{"compound": "hafnium copper arsenide (Hf2CuAs)", "space_group": "P21/m", "method": "r²SCAN", "⟨q_Bader⟩(Hf) [e]": 1.44, "⟨q_Bader⟩(Cu) [e]": -1.28, "⟨q_Bader⟩(As) [e]": -1.59}
{"compound": "Sr-Cu-Ag compound Sr6CuAg2", "space_group": "C2/m", "method": "r²SCAN", "⟨q_Bader⟩(Sr) [e]": 0.99, "⟨q_Bader⟩(Cu) [e]": -1.87, "⟨q_Bader⟩(Ag) [e]": -2.02}
{"compound": "SmZnPO", "space_group": "R-3m", "method": "r²SCAN", "⟨q_Bader⟩(Sm) [e]": 2.06, "⟨q_Bader⟩(Zn) [e]": 0.65, "⟨q_Bader⟩(P) [e]": -1.31, "⟨q_Bader⟩(O) [e]": -1.41}
{"compound": "La2Ir2Si2C", "space_group": "C2/m", "method": "r²SCAN", "⟨q_Bader⟩(La) [e]": 1.54, "⟨q_Bader⟩(Ir) [e]": -1.19, "⟨q_Bader⟩(Si) [e]": 0.15, "⟨q_Bader⟩(C) [e]": -0.99}